DFT results

Q: What does r²SCAN give for YRhAl4Ge2 [R-3m]?
A: The elastic constant C11 is 170 GPa, the elastic constant C12 is 71.1 GPa, the elastic constant C13 is 53.9 GPa, the elastic constant C33 is 173 GPa, the elastic constant C44 is 60.1 GPa and the elastic constant C14 is 12.6 GPa.

Task: estimate the r²SCAN result for ScNiRu [Imma].
Answer: elastic constant C11 245 GPa, elastic constant C12 134 GPa, elastic constant C13 131 GPa, elastic constant C22 302 GPa, elastic constant C23 157 GPa and elastic constant C33 234 GPa

Task: estimate the r²SCAN result for IrZnIn [Imma].
Answer: elastic constant C11 292 GPa, elastic constant C12 93.5 GPa, elastic constant C13 88.7 GPa, elastic constant C22 174 GPa, elastic constant C23 117 GPa and elastic constant C33 163 GPa

Q: What does r2SCAN+rVV10 give for C6H22Cl4N2Sn [P-1]?
A: The elastic constant C44 is 7.7 GPa, the elastic constant C55 is 9.0 GPa, the elastic constant C66 is 7.2 GPa, the elastic constant C14 is 1.3 GPa, the elastic constant C15 is -1.2 GPa and the elastic constant C16 is 0.3 GPa.